rhombohedral AgS8Zr4 (R-3m) was studied in r2SCAN, where its formation energy equals -1.6 eV per atom.